With r2SCAN, we obtain for TiNb2Cu (P4/nmm) (spin-orbit: if heavy) a logarithmic average phonon frequency ω_log in r2SCAN, including any spin-orbit correction of 14.2 meV, a clean-limit London penetration depth (r2SCAN, with any spin-orbit correction) of 56 nm, a r2SCAN superconducting coherence length in the clean limit, including any spin-orbit correction of 13 nm, a r2SCAN pairing gap variation over the Fermi surface, with spin-orbit correction if any of 42 % and a r2SCAN λ⟨ω²⟩ with spin-orbit correction where applied of 394 meV².